Computed values

Formula, Space group, System, Method, Result
EuFr2H4, "I4/mmm, No. 139", -, r2SCAN+rVV10, average Bader charge of Fr 0.75 e; average Bader charge of Eu 1.47 e; average Bader charge of H -0.74 e
Ag5ClF4, "I4/m, No. 87", -, r2SCAN, VB1–VB2 splitting 0.02 eV
CaCuGaLa, "F-43m, No. 216", -, r2SCAN, plasma energy 4.38 eV; root-mean-square Fermi velocity 4.93 ×10⁵ m/s; bulk resistivity × electron mean free path 13.9 ×10⁻¹⁶ Ω m²
Pb3SSe2, "C2/c, No. 15", "neutral Se_Pb (site 2 of 2), 36-atom supercell, referenced to the pure elements", r2SCAN, E_form 2.4 eV
F8HfPd2, "C2/m, No. 12", -, r2SCAN, formation energy from the elements -2.6 eV/atom
Mn3NiSc2, "P63/mmc, No. 194", -, r2SCAN, absorptive part of the interband relative permittivity at 0.5 eV 50; absorptive part of the interband relative permittivity at 0.75 eV 43; absorptive part of the interband relative permittivity at 1 eV 42; absorptive part of the interband relative permittivity at 1.25 eV 32; absorptive part of the interband relative permittivity at 1.5 eV 30; absorptive part of the interband relative permittivity at 2 eV 20
Ni3Rh4Ir, C2/m, -, r2SCAN, μ_Ir 0.28 μ_B
FeMn2Ni4Pt, "Amm2, No. 38", -, PET-OMat-S (machine-learned potential), bulk modulus B_0 146 GPa
C10H8Br2CdCl2N2, P21/c, -, r2SCAN+rVV10, electric field gradient V_zz at N -7.22 ×10²¹ V/m²; quadrupole asymmetry parameter for nitrogen 0.23; abs(C_Q) for N 3.57 MHz; position of the highest-frequency peak in the nitrogen NQR spectrum 2.88 MHz; electric field gradient V_zz at Cd -4.85 ×10²¹ V/m²; quadrupole asymmetry parameter for cadmium 0.29
AlHfMoNb, "F-43m, No. 216", -, r2SCAN, ε′(633 nm) 4.0; ε_2 at 633 nm 19
AlLa3S6, "Cmc21, No. 36", -, r2SCAN+rVV10, La 5d orbital occupancy per atom 1.7; La 4f orbital occupancy per atom 0.2; centroid of the occupied La 4f PDOS (E_VBM = 0) -1.20 eV; Al 3p orbital occupancy per atom 1.6; S 3p orbital occupancy per atom 4.7; centroid of the occupied S 3p PDOS (E_VBM = 0) -1.78 eV
Al5CoFe4, "P4/mmm, No. 123", -, PBEsol, "density of states within about 0.2 eV of the Fermi energy 0.923 states/eV per atom; spin polarisation near the Fermi level -66.89 %; largest on-site spin moment 0.712 μ_B; E_MCA (positive: easy axis, negative: easy plane) 0.006 meV per atom; K_u 0.079 MJ/m³; orbital contribution to the magnetic moment of the most magnetic element 0.041 μ_B"